Simulation summary

* Al2 C2 Sc1 [P-3m1]: r2SCAN theoretical density 3.51 g cm⁻³, formation energy with respect to competing phases 90 meV atom⁻¹, crystal binding energy relative to isolated atoms 5.73 eV atom⁻¹, N(E_F) 0.21 per eV per atom